Computed values

According to r2SCAN+rVV10, DyErO2Br2 (space group P4mm) has an energy of formation of -3.31 eV per atom.

At the PET-MAD-S 1.6 (machine-learned potential) level, Rb2NaCaF6 (space group #225) shows a lowest optical phonon at the zone centre (negative if imaginary) of -63.43 cm⁻¹.